We ran r²SCAN+rVV10 on GaPSe3S [P1] (temperature: 600 K) and found that its lattice contribution to the thermal conductivity along a within one grain of size 100 nm is 1.3 W/mK, its lattice thermal conductivity along the b axis within a single 100 nm grain is 1.3 W/mK and its single-grain lattice thermal conductivity κ_l (c axis, 100 nm grain) is 1.6 W/mK.
When VCuAu2 [P4/mmm] is calculated with r2SCAN, the modulus of the copper nuclear quadrupole coupling e²Qq/h is 6.39 MHz and the max. NQR freq. (Cu) is 3.19 MHz.
When As7PS12 [Pm] is calculated with HSE06+D3, the avg. 1NN shell distance (As site) is 2.482 angstrom.
We ran r2SCAN on Y3MgN [Pm-3m] (remark: metallic, and in good metals electrons carry most of the heat) and found that its electronic thermal conductivity κ_e at 300 K estimated using the Wiedemann-Franz law is 5.1 W/mK, its bulk modulus divided by modulus of rigidity is 1.41, its v_l is 5.81 km s⁻¹, its shear wave velocity is 3.51 km s⁻¹, its mean acoustic wave velocity is 3.88 km s⁻¹, its characteristic Debye temperature Θ is 404 K and its κ_ph,min is 0.88 W/mK.
When KNaMg2P2 [P4mm] is calculated with PBEsol (remark: without LO-TO splitting), the maximum zone-center phonon frequency (no LO-TO splitting) is 347 1/cm.
When a random mixed crystal of Al0.969B0.031P [F-43m] is calculated with r2SCAN, the ΔE_f is -0.72 eV atom⁻¹.
We ran r²SCAN+rVV10 with HSE06 band edges on NaLuS2(10-11)/hexagonal CdS(11-20) and found that its hole barrier from NaLuS2 into CdS is -0.13 eV and its electron barrier from CdS into NaLuS2 is 0.92 eV.
We ran r²SCAN, Reuss's bound at 300 K on Be4Si2O7(OH)2 [Cmc21] and found that its bulk modulus is 74 GPa. Measurements on Be4Si2O7(OH)2 (Cmc21) find a bulk modulus of 70 GPa (bertrandite, single crystal, isothermal, static compression).
We ran r2SCAN on SrZnAsO [P-3m1] (temperature: 300 K) and found that its heat-carrier mean free path (median) is 64 nm, its median v_g (heat carriers) is 2.5 km s⁻¹ and its median lifetime of heat-carrying phonons is 23 ps.
When a F atom occupying an O lattice site in clinopyroxene calcium magnesium disilicate (8f site at (0.14, 0.25, 0.68), most favorable growth conditions for the defect) is calculated with r²SCAN with HSE06 band edges, the formation energy (E_F = E_g/2) is 0.33 eV.
When La2CuCoO6 [P2_1/c] is calculated with r²SCAN+U, the saturation magnetization is 0.20 T.
When ScCo3C [Pm-3m] is calculated with r2SCAN, the first-neighbor distance r(Co–C) is 1.92 angstrom and the first-neighbor distance r(Sc–Co) is 2.71 angstrom.